DFT results

When Ca on Sc's site in CaSc2O4 (space group Cmcm) is calculated with r2SCAN with HSE06 band edges (remark: further charges may be stable), the zero-phonon line (ZPL) for electron capture at q = 0 is 3.63 eV, the d_FC (electron capture, initial charge state 0) is 0.98 eV, the average phonon energy for electron capture in charge state 0 is 60 meV, the lower limit of the Huang-Rhys parameter for electron capture at q = 0 is 16.4, the classical energy barrier to non-radiative electron capture by the defect in charge state 0 is 1.78 eV and the PL peak position for radiative electron capture by the 0 charge state is 2.65 eV.